DFT results

r²SCAN+rVV10 shifted to the HSE06 gap run on CsYSe4 (P4/nbm) finished: RI (long-wavelength limit) = 2.55, electronic contribution to the dielectric constant = 6.52, 589 nm refractive index = 2.82, birefringence Δn at long wavelengths = 0.485, birefringence Δn at 589 nm = 0.674, direct optical absorption onset E_onset at 1 μm⁻¹ = 2.47 eV
r²SCAN shifted to the HSE06 gap run on orthorhombic SrMnN₂ (Cmce, #64) finished: RI (long-wavelength limit) = 3.52, electronic contribution to the dielectric constant = 12.4, 589 nm refractive index = 3.28, birefringence Δn at long wavelengths = 1.161, birefringence Δn at 589 nm = 1.610, direct optical absorption onset E_onset at 1 μm⁻¹ = 1.18 eV
r²SCAN+rVV10 shifted to the HSE06 gap run on C4H8Br4STe (P-1) finished: RI (long-wavelength limit) = 2.20, electronic contribution to the dielectric constant = 4.86, 589 nm refractive index = 2.44, birefringence Δn at long wavelengths = 0.093, birefringence Δn at 589 nm = 0.158, direct optical absorption onset E_onset at 1 μm⁻¹ = 2.71 eV
r²SCAN shifted to the HSE06 gap run on tetragonal GdVO₄ (I4₁/amd, #141) finished: RI (long-wavelength limit) = 2.05, electronic contribution to the dielectric constant = 4.20, 589 nm refractive index = 2.10, birefringence Δn at long wavelengths = 0.161, birefringence Δn at 589 nm = 0.175, νd = 28
r²SCAN shifted to the HSE06 gap run on monoclinic GaPO₄·H₂O (C2/c, #15) finished: RI (long-wavelength limit) = 1.65, electronic contribution to the dielectric constant = 2.71, 589 nm refractive index = 1.66, birefringence Δn at long wavelengths = 0.072, birefringence Δn at 589 nm = 0.073, νd = 80
r²SCAN shifted to the HSE06 gap run on rhombohedral Sr₂NH (R3̄m, #166) finished: RI (long-wavelength limit) = 2.20, electronic contribution to the dielectric constant = 4.83, 589 nm refractive index = 2.38, birefringence Δn at long wavelengths = 0.054, birefringence Δn at 589 nm = 0.091, direct optical absorption onset E_onset at 1 μm⁻¹ = 2.81 eV
r²SCAN shifted to the HSE06 gap run on cubic LiYPtSn (F4̄3m, #216) finished: RI (long-wavelength limit) = 4.16, electronic contribution to the dielectric constant = 17.3, 589 nm refractive index = 5.11, direct optical absorption onset E_onset at 1 μm⁻¹ = 1.63 eV, theoretical absorption threshold measured from the band-gap energy = 0.66 eV, direct optical absorption onset E_onset at 10 μm⁻¹ = 1.64 eV
r²SCAN shifted to the HSE06 gap run on hexagonal HoHSe (P6̄m2, #187) finished: RI (long-wavelength limit) = 2.74, electronic contribution to the dielectric constant = 7.51, 589 nm refractive index = 2.94, birefringence Δn at long wavelengths = 0.030, birefringence Δn at 589 nm = 0.003, direct optical absorption onset E_onset at 1 μm⁻¹ = 2.74 eV
r²SCAN+rVV10 shifted to the HSE06 gap run on tetragonal RaPbCl₄ (P4/mmm, #123) finished: RI (long-wavelength limit) = 1.88, electronic contribution to the dielectric constant = 3.54, 589 nm refractive index = 1.93, birefringence Δn at long wavelengths = 0.008, birefringence Δn at 589 nm = 0.010, νd = 28
r²SCAN shifted to the HSE06 gap run on La2EuS4 (I-42d) finished: RI (long-wavelength limit) = 2.59, electronic contribution to the dielectric constant = 6.70, 589 nm refractive index = 3.10, birefringence Δn at long wavelengths = 0.033, birefringence Δn at 589 nm = 0.197, direct optical absorption onset E_onset at 1 μm⁻¹ = 1.88 eV
r²SCAN+rVV10 shifted to the HSE06 gap run on C28H40Cl4N2Nb (P1) finished: RI (long-wavelength limit) = 1.79, electronic contribution to the dielectric constant = 3.20, 589 nm refractive index = 1.90, birefringence Δn at long wavelengths = 0.074, birefringence Δn at 589 nm = 0.135, direct optical absorption onset E_onset at 1 μm⁻¹ = 2.38 eV
r²SCAN+rVV10 shifted to the HSE06 gap run on orthorhombic Ba₂CeZnSe₅ (Cmc2₁, #36) finished: RI (long-wavelength limit) = 2.52, electronic contribution to the dielectric constant = 6.33, 589 nm refractive index = 2.91, birefringence Δn at long wavelengths = 0.128, birefringence Δn at 589 nm = 0.208, direct optical absorption onset E_onset at 1 μm⁻¹ = 1.95 eV